First-principles data

According to r2SCAN+U, NpBaCsBr₆ (P3̄1c) has an absolute value of the spin moment μS at the Np site (SOC included) of 3.65 μ_B and a total spin moment (SOC included) of 3.88 μB per formula unit.
At the DFT (r2SCAN) level, Pb₃MnCa₅ (P6₃/mcm) shows an absolute value of the spin moment μS at the Mn site (SOC included) of 4.74 μ_B.